DFT results

compound & symmetry & method & remark & result \\
\hline
ZnAs2N4 & Fd-3m & r²SCAN & - & cell volume 568.4 Å³; number of formula units Z 8 \\
MgZr2Rh & P4mm, No. 99 & MS-B86bl & - & cell volume (4 atoms) 79.10 Å³ \\
Pd4SiGe & P-6m2, No. 187 & r²SCAN & - & cell volume 87.14 Å³; number of formula units Z 1 \\
Ti5Nb & Amm2, No. 38 & r²SCAN & - & cell volume 208.9 Å³; number of atoms in the cell 12 \\
ZnSnN2 & P3m1, No. 156 & MACE-MPA-0 (machine-learned potential) & - & cell volume (4 atoms) 56.17 Å³ \\
InN & P-6m2, No. 187 & LDA & - & cell volume 25.32 Å³; number of atoms in the cell 2; volume per atom 12.66 Å³ \\
MgCdZr2Ni4In2 & Amm2, No. 38 & PET-OMat-S (machine-learned potential) & - & cell volume (20 atoms) 343.7 Å³ \\
MnPd2 & Pnma & r²SCAN & - & cell volume (12 atoms) 178.2 Å³; volume per atom 14.85 Å³ \\
NaH2F3 & Cmcm & PBE & - & cell volume 291.6 Å³; number of formula units Z 4 \\
Ta3MnO8 & Cm, No. 8 & r²SCAN & not the ground state & cell volume (Z = 2) 324.7 Å³ \\
TaNbW2Se8 & Pmm2, No. 25 & rev-vdW-DF2 & - & cell volume 255.5 Å³; number of formula units Z 1; volume per atom 21.29 Å³ \\
Y2ScIn3Se6 & C2/m, No. 12 & PET-OMat-S (machine-learned potential) & - & cell volume (Z = 2) 669.2 Å³; volume per atom 27.89 Å³ \\
NbW2Pt2Si6 & Cm, No. 8 & PET-OMAD-S (machine-learned potential) & - & cell volume 314.9 Å³; number of atoms in the cell 22 \\
Co2FeAl & Cmcm, No. 63 & PBEsol & - & cell volume 356.9 Å³; number of atoms in the cell 32; volume per atom 11.15 Å³ \\
AlInO2 & I4mm, No. 107 & PBEsol+D3(BJ)-ATM & - & cell volume (8 atoms) 118.1 Å³ \\
NdCu4Be & P-6m2, No. 187 & r²SCAN & - & cell volume 87.48 Å³; number of atoms in the cell 6 \\
Ca2RuZnO6 & I4/m, No. 87 & r²SCAN & - & cell volume (Z = 2) 227.7 Å³ \\
Ti2CuAl3 & R-3m & EAM (force field) & doubtful: it relaxed to a cell whose proportions differ from the given one's by over 8% & cell volume (hexagonal axes) 290.8 Å³; number of atoms in the cell 18; volume per atom 16.15 Å³ \\
In4GaAl3N8 & P3m1, No. 156 & PBEsol & - & cell volume 208.5 Å³; number of formula units Z 1 \\
SrCaAuSb & F-43m & PBEsol & - & cell volume (16 atoms) 438.0 Å³ \\
K9Na3CdBe5F24 & R3, No. 146 & r²SCAN+rVV10 & - & cell volume (hexagonal axes, 126 atoms) 1772 Å³ \\
Ag2InGaTe4 & I-4, No. 82 & PBE & - & cell volume 533.0 Å³; number of formula units Z 2 \\
Cs2MgCdP2 & P-4m2, No. 115 & r²SCAN & - & cell volume (6 atoms) 177.5 Å³ \\
ZnO & P6_3/mmc, No. 194 & r²SCAN & - & cell volume (4 atoms) 39.32 Å³ \\